Compound & Space group & Theory & Total magnetic moment per atom [μ_B/atom] \\
\hline
SrFe2O6 & P-31m & r²SCAN+U & 0.00 \\
CsSnBr2Cl & P21/c & r²SCAN+rVV10 & 0.00 \\
Sr3Hg11Te2 & R-3m & r²SCAN+rVV10 & 0.00 \\
HgAu2O4 & I41/a & DFT-r2SCAN & 0.00 \\